Calculations on the (100) surface of FeSi-type AuBe with r²SCAN yield a surface energy of 1.15 J/m2. Calculations on tetragonal Ta₄Fe₅Zn (No. 123) with r²SCAN (remark: metallic, and in good metals electrons carry most of the heat) yield a bulk over shear modulus of 2.24, a longitudinal sound speed of 4.89 km/s, a transverse sound speed of 2.59 km/s, a mean sound speed of 2.89 km/s, a Debye temperature of 358 K and a minimum lattice thermal conductivity of 0.97 W/(m K). With r²SCAN, we obtain for tetragonal Mg₈NiIn₅ (No. 82) a width of hyperbolic range of 0.00 eV and a mean interband ε2 from 800 to 2500 nm of 97. With GGA-PBEsol, we obtain for trigonal ScCu₂GaO₄ (No. 164) a formation energy of -1.90 eV/atom. Calculations on Cs3LuF6 (Fm-3m) with SCAN+rVV10 yield a volume of 23.2 Å³/atom. With r²SCAN, we obtain for the 121Sb Mössbauer spectrum of CaRh6Sb4 (P-6m2) a mean isomer shift against InSb of 2.07 mm/s. With r2SCAN-L, we obtain for tetragonal Ti₂Sn (No. 139) (shear strain of +2.4% between the [001] and [100] directions) a density of states within about 0.2 eV of the Fermi level of 1.121 states/eV per atom, a mean Fermi velocity of 1.803 10⁵ m/s, an energy relative to the unstrained cell of 3.088 meV/atom and a shear stress of 2.243 GPa. Calculations on rhombohedral Rb₂Nb₆VCl₁₈ (No. 148) (600 K) with r2SCAN+U yield a lattice thermal conductivity of 0.66 W/(m K), an isotopically pure lattice thermal conductivity of 0.67 W/(m K), a lattice thermal conductivity in 100 nm grains of 0.58 W/(m K), a lattice thermal diffusivity of 0.38 mm²/s, an isochoric heat capacity of 1.74 MJ/(m³ K) and a heat capacity weighted anharmonic linewidth percent of frequency of 4.3. Calculations on tetragonal CuAlOSe (No. 129) with HSE06+SOC yield a undoped conductivity over relaxation time (300 K) of 31 ×10¹⁸ per Ω m s, a undoped conductivity over relaxation time (600 K) of 38 ×10¹⁸ per Ω m s and a undoped conductivity over relaxation time (900 K) of 48 ×10¹⁸ per Ω m s. Calculations on monoclinic Y₅TeS₄ (No. 12) with r²SCAN yield a formation energy of -2.08 eV/atom. With r²SCAN, we obtain for tetragonal LaFeSi (No. 129) (remark: metallic, and in good metals electrons carry most of the heat) a bulk over shear modulus of 2.04, a longitudinal sound speed of 4.17 km/s, a transverse sound speed of 2.27 km/s, a mean sound speed of 2.53 km/s, a Debye temperature of 275 K and a minimum lattice thermal conductivity of 0.64 W/(m K). With r²SCAN, we obtain for orthorhombic Y₃Pd₄P₄ (No. 71) a bulk modulus of 103 GPa. Calculations on Pr2Ni2In (P4/mbm) with r2SCAN with the coupling to phonons yield a Sommerfeld coefficient γ in r2SCAN of 11.46 mJ/(mol K²). Calculations on monoclinic Ba₂GdCu₅S₆ (No. 12) with r²SCAN yield an electron mass (along b) of 0.41 m_e, an electron mass (along a) of 0.84 m_e and an electron mass (normal to the ab plane) of 15 m_e. Calculations on Ba3Hf2S7 (Cmmm) with r2SCAN+rVV10 yield a hole mass (along a) of 0.93 m_e, a hole mass (along b) of 1.4 m_e and a hole mass (along c) of 42 m_e. With r2SCAN+rVV10 with HSE06 band edges, we obtain for Mg_Ga in cubic Ga₄SbAs₃ (No. 215) (at the defect's most favorable μ limit) a formation energy with Fermi level at valence band top (charge 0) of 1.00 eV and a formation energy with Fermi level at valence band top (charge -1) of 1.03 eV. With r²SCAN, we obtain for monoclinic YTiO₃F (No. 12) an elastic constant (C46) of -12.8 GPa. With SevenNet-0 (machine-learned potential), we obtain for tetragonal YGaO₂Se (No. 99) a formation energy of -2.20 eV/atom. Calculations on orthorhombic Sc₂S₂BrCl (No. 25) with r2SCAN+rVV10 yield a field gradient Vzz (Br) of -10.9 ×10²¹ V/m², a field gradient's asymmetry (Br) of 0.05, a quadrupole coupling size (Br) of 81.4 MHz, a highest NQR line (Br) of 40.7 MHz, a field gradient Vzz (Cl) of -4.90 ×10²¹ V/m² and a field gradient's asymmetry (Cl) of 0.60. Calculations on orthorhombic Ca₂Zn₂In (No. 71) with r²SCAN yield a density of states within about 0.2 eV of the Fermi level of 0.432 states/eV per atom, a Drude plasma energy (mean over directions) of 4.611 eV and a resistivity times mean free path, ρλ (mean over directions) of 16.60 10⁻¹⁶ Ω m². With HSE, we obtain for cubic mercury sulfide (No. 217) a calculated least direct gap of 1.18 eV, a calculated band gap with spin-orbit coupling of 1.04 eV and a calculated least direct gap with spin-orbit coupling of 1.16 eV. Measurements on HgS (P3121) find a band gap of 2.0 eV (red form) and a band gap of 2.1 eV (red form). With HSE, we obtain for tetragonal CuNiS₂ (No. 115) a calculated band gap of 0.16 eV. Calculations on tetragonal ZrPd₅Zn (No. 123) with r²SCAN yield an interband ε2 (0.5 eV) of 27, an interband ε2 (0.75 eV) of 20, an interband ε2 (1 eV) of 13, an interband ε2 (1.25 eV) of 11, an interband ε2 (1.5 eV) of 10 and an interband ε2 (2 eV) of 19. Calculations on tetragonal Mg₃Rh₂Pt (No. 123) with r²SCAN yield a colour CIELAB (L*) of 83, a colour CIELAB (a*) of -1, a colour CIELAB (b*) of 6 and a colour CIELAB (C*) of 6.